Calculated properties

compound  space group  method  result
Na$_{3}$PS$_{2}$Se$_{2}$  P2$_{1}$  PET-OMAD-S (machine-learned potential)  cell volume 357.1 Å³; number of atoms in the cell 16; volume per atom 22.32 Å³
SiGe3S4Se4  Imm2  HSE06+D3(BJ)  cell volume V 582.3 Å³; number of formula units Z 2
IrNiSi4  R-3m  DFT (PBEsol)  cell volume (hexagonal axes, Z = 3) 255.4 Å³
Ge$_{3}$Zr  Cmcm  PET-MAD-S 1.6 (machine-learned potential)  cell volume V 294.1 Å³; number of atoms in the cell 16
MgO$_{2}$Zn  Pmmn  MACE-MPA-0 (machine-learned potential)  unit cell volume 79.30 Å³; number of formula units Z 2
HfO$_{4}$Ta  P4/mmm  DFT (PBEsol)  unit cell volume (Z = 1) 62.56 Å³
Cd$_{3}$MgSe$_{3}$Te  Amm2  hybrid DFT (HSE06)  unit cell volume (16 atoms) 477.6 Å³; volume per atom 29.85 Å³
La5Si3O13  P63/m  DFT (r2SCAN)  volume of the conventional unit cell (42 atoms) 598.5 Å³